Calculations on GeSi [P3m1, trigonal] with DFT-PBE yield a unit cell volume of 131.9 Å³, a number of formula units Z of 3 and a volume per atom of 21.98 Å³.

Calculations on Ca₂STe₃Th [Amm2, orthorhombic] with DFT-r2SCAN yield a cell volume (Z = 2) of 488.2 Å³.

Calculations on Al₈W₃ [C2/m, monoclinic] with DFT-r2SCAN yield a cell volume of 327.8 Å³ and a number of formula units Z of 2.

Calculations on Ga₂NiO₄ [R3m, rhombohedral] with DFT-PBE yield a unit cell volume (hexagonal axes, 42 atoms) of 445.5 Å³ and a volume per atom of 10.61 Å³.

With PET-OMat-S (machine-learned potential), we obtain for Co₄Rh [I4/m, tetragonal] a conventional cell volume (Z = 2) of 116.7 Å³.

Calculations on GaInLi₂Mg₂O₆ [C2, monoclinic] with DFT-r2SCAN yield a volume of the conventional unit cell of 228.4 Å³, a number of formula units Z of 2 and a volume per atom of 9.516 Å³.

With DFT-HSE06, we obtain for BaCuLaO₄ [I4mm, tetragonal] (remark: doubtful: it relaxed to a cell whose proportions differ from the given one's by over 8%) a cell volume V of 197.2 Å³, a number of atoms in the cell of 14 and a volume per atom of 14.08 Å³.

With r2SCAN+U, we obtain for CrInO₆Te [P3̄1c, trigonal] a volume of the unit cell (18 atoms) of 206.1 Å³.

Calculations on BeLiO₄V [I4̄, tetragonal] with r2SCAN+U yield a unit cell volume of 154.0 Å³ and a number of formula units Z of 2.

With B3PW91, we obtain for Au₂GeTe₄Zn [I4̄, tetragonal] a cell volume V of 483.7 Å³ and a number of formula units Z of 2.

With DFT-r2SCAN, we obtain for AsBiHgSn [I2₁2₁2₁, orthorhombic] a conventional cell volume (Z = 4) of 529.5 Å³ and a volume per atom of 33.09 Å³.

With r2SCAN+rVV10, we obtain for AuAsTe4 [C2/m] a unit cell volume of 318.4 Å³, a number of atoms in the cell of 12 and a volume per atom of 26.53 Å³.

With DFT-r2SCAN, we obtain for HfNi₉Si₂ [P4/mmm, tetragonal] a unit cell volume of 133.6 Å³, a number of atoms in the cell of 12 and a volume per atom of 11.13 Å³.

Calculations on Ir₅Ni₄ [I4/mmm, tetragonal] with SevenNet-l3i5 (machine-learned potential) yield a cell volume of 235.7 Å³ and a number of formula units Z of 2.

With DFT-r2SCAN, we obtain for Rh₃Ti [Pm3̄m, cubic] a unit cell volume (4 atoms) of 55.80 Å³ and a volume per atom of 13.95 Å³.

With DFT-r2SCAN, we obtain for AuGaMn₆Nb₄ [P3̄m1, trigonal] a cell volume V (Z = 1) of 184.1 Å³.

Calculations on NiPtF6 [P312] with PET-OMat-S (machine-learned potential) yield a conventional cell volume (Z = 1) of 97.72 Å³.

Calculations on CsLaZnTe3 [Cmcm] with DFT-HSE06 yield a cell volume of 962.4 Å³ and a number of formula units Z of 4.

Calculations on Hf₂Mg₃Zr [P3̄m1, trigonal] with DFT-PBEsol yield a conventional cell volume (Z = 2) of 265.8 Å³ and a volume per atom of 22.15 Å³.

With vdW-DF-cx, we obtain for Hg₄Zn [I4/mmm, tetragonal] a conventional cell volume of 219.9 Å³ and a number of formula units Z of 2.

With SG4, we obtain for CdCl₃Fr [Pm3̄m, cubic] a unit cell volume of 144.2 Å³, a number of atoms in the cell of 5 and a volume per atom of 28.84 Å³.

With DFT-r2SCAN, we obtain for BiSbO3 [C2/c] a cell volume of 688.4 Å³, a number of formula units Z of 8 and a volume per atom of 17.21 Å³.

With DFT-PBEsol, we obtain for Al₂Ti [P3̄m1, trigonal] a cell volume (Z = 1) of 48.87 Å³.

Calculations on PbSSeZn [Pmm2, orthorhombic] with DFT-PBE yield a volume of the unit cell of 106.5 Å³, a number of atoms in the cell of 4 and a volume per atom of 26.61 Å³.